We ran r2SCAN+rVV10 on La3CTe (P21/m) and found that its unscreened plasma frequency is 1.70 eV, its rms electron group velocity at E$_F$ is 2.58 ×10⁵ m/s, its bulk resistivity × electron mean free path is 46.6 ×10⁻¹⁶ Ω m², its minimum unscreened plasma frequency is 1.24 eV, its maximum plasma frequency is 2.03 eV and its figure of merit ρλ along the optimal transport axis is 34.2 ×10⁻¹⁶ Ω m².
When ZnSrBa (P4/mmm, tetragonal) is calculated with DFT (r2SCAN), the B$_0$ is 17 GPa.
We ran hybrid DFT (HSE06) on Cs$_2$PoBr$_6$ (Fm$\bar{3}$m, cubic) and found that its calculated direct gap E$_g$^dir is 3.44 eV, its calculated fundamental gap including spin–orbit effects is 2.35 eV and its calculated direct gap E$_g$,dir with spin-orbit coupling included is 2.68 eV.
When Al$_{17}$Mg$_2$ (R$\bar{3}$m, rhombohedral) is calculated with DFT (r2SCAN), the optical reflectivity R at 450 nm is 88 %, the optical reflectivity R at 550 nm is 87 %, the optical reflectivity R at 633 nm is 87 % and the optical reflectivity R at 650 nm is 87 %.
We ran DFT (r2SCAN) on Pa$_2$KS$_3$ (P6$_3$/mmc, hexagonal) and found that its mean atomic volume is 24 A^3/atom.
When MoWSc$_2$C$_3$ (Cm, monoclinic) is calculated with DFT (r2SCAN), the shortest Mo–C distance is 2.04 angstrom, the shortest W–C distance is 2.04 angstrom and the shortest Sc–C distance is 2.29 angstrom.
We ran r2SCAN+rVV10 on NaCl-type ThP (100) deposited on cubic ZnGa$_2$O$_4$ (100) and found that its minimum interfacial distance is 2.04 angstrom and its interface dipole potential is -2.44 eV.
When Sc$_2$ZnSe$_4$ (Fd$\bar{3}$m, cubic) is calculated with DFT (r2SCAN), the η$_Q$(Se) is 0.00.
When CdAgKS$_2$ (P2/c, monoclinic) is calculated with DFT (r2SCAN), the harmonic mean of the directional hole effective masses is 1.045 m0 and the highest Γ-point phonon frequency of the simulation cell is 338.5 cm-1.
We ran DFT (r2SCAN) on Zr$_2$ZnSe$_4$ (Fd$\bar{3}$m, cubic) and found that its η$_Q$(Se) is 0.00.
We ran DFT-PBEsol on zirconium orthogermanate (ZrGeO$_4$) (Cm, monoclinic) and found that its ΔE$_f$ is -2.5 eV atom⁻¹.
We ran r2SCAN+U on PuTl$_2$CsI$_6$ (R3, rhombohedral) and found that its calculated direct gap E$_g$^dir is 1.57 eV and its calculated fundamental gap including spin–orbit effects is 1.63 eV.
When MnPtCl6 (C2) is calculated with hybrid DFT (HSE06), the calculated energy band gap of an isolated layer is 2.96 eV.
We ran DFT (r2SCAN) on Ni$_2$ScGe$_3$ (I4/mmm, tetragonal) and found that its unscreened plasma frequency is 4.25 eV, its rms electron group velocity at E$_F$ is 4.73 ×10⁵ m/s, its bulk resistivity × electron mean free path is 13.7 ×10⁻¹⁶ Ω m², its minimum unscreened plasma frequency is 3.65 eV, its maximum plasma frequency is 4.52 eV and its figure of merit ρλ along the optimal transport axis is 12.0 ×10⁻¹⁶ Ω m².
We ran DFT (r2SCAN) on ZrSc$_3$N$_3$ (I$\bar{4}$3m, cubic) and found that its calculated bandgap energy is 0.0 eV.
We ran DFT (r2SCAN) on In$_4$Ba (I4/mmm, tetragonal) and found that its total magnetic moment per atom is 0.0 μB per atom.